PBEsol gives LaSb₂ [Cmce, No. 64] a cell volume of 707.8 Å³ and a number of formula units Z of 8.

r²SCAN+rVV10 gives MgCsAs [P4/nmm, No. 129] a cell volume (6 atoms) of 181.3 Å³.

r2SCAN predicts that Mg17Zn9MoO27 [R3m] has a cell volume (hexagonal axes, 162 atoms) of 1549 Å³ and a volume per atom of 9.560 Å³.

r2SCAN predicts that ordered Hf₀.₈Zr₀.₂C [I4/m, No. 87] has a cell volume (20 atoms) of 252.2 Å³ and a volume per atom of 12.61 Å³.

HISS gives Hf2Zr4MnSn2 [Amm2] a cell volume (18 atoms) of 380.9 Å³ and a volume per atom of 21.16 Å³.

r2SCAN gives Ga₂MgSi₂ [I4/mmm, No. 139] a cell volume (10 atoms) of 185.5 Å³ and a volume per atom of 18.55 Å³.

EAM (force field) predicts that AgPtTi [P2/m, No. 10] has a cell volume (Z = 2) of 98.43 Å³ and a volume per atom of 16.41 Å³.

PBE predicts that CoFeN [Pmn2₁, No. 31] has a cell volume (Z = 2) of 56.44 Å³.

SevenNet-l3i5 (machine-learned potential) predicts that YB₆ [Pm3̄m, No. 221] has a cell volume (7 atoms) of 68.99 Å³.

r2SCAN predicts that AgCa₂Ge₂ [C2/m, No. 12] has a cell volume of 458.0 Å³, a number of formula units Z of 4 and a volume per atom of 22.90 Å³.

vdW-DF3-opt2 predicts that AgSbTeS [C2/m, No. 12] has a cell volume of 439.0 Å³, a number of formula units Z of 4 and a volume per atom of 27.44 Å³.

r2SCAN predicts that Ga₂Au₃Ag₃ [Cmcm, No. 63] has a cell volume of 570.2 Å³, a number of atoms in the cell of 32 and a volume per atom of 17.82 Å³.

r²SCAN+SOC predicts that Al₃CuY₂ [Cm, No. 8] has a cell volume (12 atoms) of 243.3 Å³.

PET-MAD-S 1.6 (machine-learned potential) gives MgO [P42/mnm] a cell volume of 98.92 Å³ and a number of formula units Z of 4.

HISS predicts that TlCuTe₂ [I4̄2d, No. 122] has a cell volume of 494.6 Å³ and a number of atoms in the cell of 16.

r2SCAN predicts that Hg₃MgSeTe₃ [Cm, No. 8] has a cell volume of 531.9 Å³ and a number of formula units Z of 2.

PBE0 predicts that LuAM (Al₂Lu₄O₉) has a cell volume of 780.0 Å³ and a number of atoms in the cell of 60.

HSE06 gives LaMgGa2Al [I-4m2] a cell volume (Z = 2) of 214.8 Å³.

r²SCAN+rVV10 gives S₅I₂O₁₈ [C2/c, No. 15] a cell volume of 1403 Å³, a number of formula units Z of 4 and a volume per atom of 14.03 Å³.

PBEsol predicts that In₃Ag₂ [C2/m, No. 12] has a cell volume (Z = 2) of 209.9 Å³ and a volume per atom of 20.99 Å³.

LDA gives SnBiAg₂ [P6̄m2, No. 187] a cell volume (Z = 1) of 88.15 Å³ and a volume per atom of 22.04 Å³.

HSE06 gives Ta₁₂Ag₃LiO₃₂ [P222, No. 16] a cell volume (Z = 1) of 529.0 Å³.

PBEsol predicts that TlNaAs [C2/m, No. 12] has a cell volume of 307.5 Å³ and a number of atoms in the cell of 12.

SOGGA gives Au2CdGeSe3Te [Cm] a cell volume (Z = 2) of 414.2 Å³.